Formula  Symmetry  Functional  Result
TaCu2SmSr2O8  P4/mmm, tetragonal  r2SCAN+U  total magnetic moment μ_tot excluding 4f electrons 0.00 μB per formula unit
Ca2HoUO6 (calcium holmium uranium oxide)  R3, rhombohedral  r2SCAN+U  total magnetic moment μ_tot excluding 4f electrons 1 μB per formula unit; magnetic polarization J with 4f moments omitted 0.080 T
DyMnSn2 intermetallic  Pbam, orthorhombic  DFT-r2SCAN  total magnetic moment μ_tot excluding 4f electrons 3.74 μB per formula unit; magnetic polarization J with 4f moments omitted 0.47 T; P(EF) in % without 4f magnetic moments -8
PuNdN2I  P2_1/m, monoclinic  DFT-r2SCAN  total magnetic moment μ_tot excluding 4f electrons 0.00 μB per formula unit